Computed values

Formula & Symmetry & System & Theory & Remark & Result \\
\hline
Ca5Ga2Mg2 & Cmce & - & r2SCAN & - & electrons per atom (filled shells, Ga 4s) 1.5; band centre from the Fermi level (filled shells, Ga 4s) -5.88 eV; electrons per atom (filled shells, Ga 4p) 3.2; band centre from the Fermi level (filled shells, Ga 4p) -1.37 eV \\
CaPRbSe4 & P21/m & - & HSE06 & - & theoretical least direct gap 2.62 eV; theoretical band gap with spin-orbit coupling 2.50 eV \\
BiCaFe2O6 & I4mm & - & r2SCAN+U & - & states at the Fermi level per eV per atom of its element (Ca 3d) 0.001; states at the Fermi level per eV per atom of its element (Bi 6s) 0.001; states at the Fermi level per eV per atom of its element (Bi 6p) 0.003; states at the Fermi level per eV per atom of its element (Fe 3d) 0.088; states at the Fermi level per eV per atom of its element (O 2p) 0.089 \\
3C-CSi & - & - & r2SCAN with the gap of HSE06, with independent particles & - & film's extinction coefficient k at 193 nm 0.52; film's refractive index n at 193 nm 3.75 \\
F6WZn & R-3 & - & r2SCAN & the magnetic order is undecided & largest atomic moment 0.94 μB; magnetisation 0.00 T; lead of parallel spins over the best other order -1 meV per magnetic atom \\
Ca3Ga2Sb4 & C2/c & - & PBEsol & - & lowest optical phonon at the zone centre (negative if imaginary) 44.43 cm⁻¹ \\
Co2PtNi2Al5 & I4mm & - & MACE-MPA-0 (machine-learned potential) & - & shear modulus (Hill average) 69.26 GPa; Young's modulus (Hill average) 184.0 GPa; highest zone-centre vibration of the computed cell 345.7 cm⁻¹; energy relative to the P4mm order with 9% unlike pairs 12.10 meV/atom; Poisson's ratio (Hill average) 0.328; longitudinal speed of sound in a polycrystal 5.973 km/s \\
AgGa2Y2 & P4/mbm & - & r2SCAN & - & field gradient Vzz (Y) -6.10 ×10²¹ V/m²; field gradient's asymmetry (Y) 0.42; field gradient Vzz (Ag) 3.13 ×10²¹ V/m²; field gradient's asymmetry (Ag) 0.00; field gradient Vzz (Ga) -8.68 ×10²¹ V/m²; field gradient's asymmetry (Ga) 0.33 \\
IrTiZn2 & Pmmn & - & r2SCAN & - & states at the Fermi level 0.40 per eV per atom \\
RuZn2Zr3 & I4/mmm & ordered, space group I4/mmm, 56% unlike pairs & HSE06 & doubtful: it includes the strain energy of another functional's geometry & energy relative to the P4/mmm order 32.50 meV/atom \\
BaIn2Se2Te2 & C2 & - & HSE06 & - & highest zone-centre vibration of the computed cell 223.2 cm⁻¹; energy of mixing from BaIn2Te4 and BaIn2Se4 in the I422 structure 12.65 meV/atom \\
HfMoTaW & P4mm & with the lattice vectors of TaNbWMo & r2SCAN & - & resistivity at 300 K 12.9 μΩ cm \\
Ibam SiSe2(010)/Pnma MoO3(100) heterostructure & - & - & r2SCAN+rVV10 with HSE06 band edges & - & valence offset (film less substrate) 2.56 eV; conduction offset (film less substrate) 2.02 eV \\
O6TeY2 & P212121 & CB electrons & HSE06+SOC & - & Seebeck coefficient at 600 K (doping 1e+18 per cm³) -514 μV/K; Seebeck coefficient at 600 K (doping 1e+19 per cm³) -318 μV/K; Seebeck coefficient at 600 K (doping 1e+20 per cm³) -140 μV/K \\
Ge3La2Ni & Pmm2 & - & r2SCAN & - & electrons per atom (filled shells, Ge 4s) 1.3; band centre from the Fermi level (filled shells, Ge 4s) -8.87 eV; electrons per atom (filled shells, Ge 4p) 2.8; band centre from the Fermi level (filled shells, Ge 4p) -2.92 eV \\
Ga3NPAs & P3m1 & at 10 GPa & r2SCAN & - & volume 16.5 Å³ per atom \\
Al2Ca2O7Si & P21 & - & r2SCAN & - & hole mass (along a) 2.2 m_e; hole mass (along b) 6.2 m_e; hole mass (along c) 18 m_e \\
Ca8MgPd2 & C2/m & - & r2SCAN & elastically unstable & elastic constant (C11) 42.4 GPa; elastic constant (C12) 14.3 GPa; elastic constant (C13) 22.6 GPa; elastic constant (C22) 48.4 GPa; elastic constant (C23) 16.5 GPa; elastic constant (C33) 40.2 GPa \\
Nb2Fe3Ga & P63/mmc & - & r2SCAN & - & mean Bader charge (Nb) 0.82 e; mean Bader charge (Fe) -0.38 e; mean Bader charge (Ga) -0.50 e \\
Ga6Mg & P4/mmm & - & r2SCAN & - & energy of formation 0.04 eV per atom \\
Cr2MoRh9 & P-3m1 & - & r2SCAN-L & - & net moment 0.29 μB per atom \\
InPd2Sr & P63/mmc & - & r2SCAN & - & lattice constant a 4.626 Å; lattice constant c 10.30 Å; density 7.227 g/cm³; mean distance to the nearest neighbour 2.818 Å; shortest distance from Pd to another atom 2.723 Å \\
K2S2 & P-62m & at a temperature of 300 K & r2SCAN+rVV10 & - & lattice thermal conductivity 1.8 W/(m K); isotopically pure lattice thermal conductivity 1.8 W/(m K); lattice thermal conductivity in 100 nm grains 1.5 W/(m K); lattice thermal diffusivity 1.4 mm²/s; isochoric heat capacity 1.31 MJ/(m³ K); heat capacity weighted anharmonic linewidth percent of frequency 3.6 \\
Fm-3m PbS(110) on an Ia-3d Gd3Ga5O12(110) substrate & - & - & r2SCAN+rVV10 & - & work of separation 1.33 J/m²; shortest distance across 2.23 Å; interface dipole 1.06 eV \\